Computed values

## K4LiInF8 [C2/m]
GGA-PBE results
unit cell volume: 492.1 Å³
number of atoms in the cell: 28

## orthorhombic InBiS [Pnma, No. 62]
r2SCAN+rVV10 results
unit cell volume (12 atoms): 345.4 Å³

## orthorhombic Ir$_{2}$W [Cmcm, No. 63]
r²SCAN results
unit cell volume (12 atoms): 175.3 Å³

## hexagonal Ir$_{2}$La$_{2}$I [P6$_{3}$/mmc, No. 194]
PET-OMat-S (machine-learned potential) results
unit cell volume (Z = 2): 295.0 Å³

## AuIn2SbTe2 [I-4m2]
CAM-B3LYP results
unit cell volume: 408.4 Å³
number of atoms in the cell: 12
volume per atom: 34.03 Å³

## B2 nickel monoaluminide
GGA-PBE results
unit cell volume (Z = 1): 24.20 Å³

## tetragonal Al$_{2}$NbTi [I$\bar{4}$m2, No. 119]
GGA-PBEsol results
unit cell volume: 129.5 Å³
number of formula units Z: 2
volume per atom: 16.18 Å³

## Li3Ni2(CO3)4 [P1]
r2SCAN+U results
unit cell volume (21 atoms): 223.0 Å³

## PbNp(PO₄)₂ [R-3, no. 148]
r²SCAN results
unit cell volume (hexagonal axes, 36 atoms): 475.9 Å³

## orthorhombic Al$_{20}$ScGd$_{11}$O$_{48}$ [F222, No. 22]
r²SCAN results
unit cell volume: 3520 Å³
number of formula units Z: 4
volume per atom: 11.00 Å³

## tetragonal Zn$_{6}$K$_{2}$O$_{7}$ [P4$_{2}$/mnm, No. 136]
r²SCAN results
unit cell volume (30 atoms): 391.3 Å³

## tetragonal Co$_{2}$YSi$_{2}$ [I4/mmm, No. 139]
r²SCAN results
unit cell volume: 144.3 Å³
number of formula units Z: 2

## Sc2TiN3 [I4/mmm]
r²SCAN results
unit cell volume (Z = 2): 128.5 Å³

## tetragonal W$_{5}$Nb$_{2}$Ta [I4/mmm, No. 139]
r²SCAN results
unit cell volume: 264.8 Å³
number of atoms in the cell: 16

## tetragonal sodium orthovanadate (Na$_{3}$VO$_{4}$) [I$\bar{4}$2m, No. 121]
GGA-PBEsol results
unit cell volume (Z = 2): 236.8 Å³

## triclinic Ga$_{2}$InB$_{2}$N$_{5}$ [P1, No. 1]
r²SCAN results
unit cell volume (Z = 2): 190.7 Å³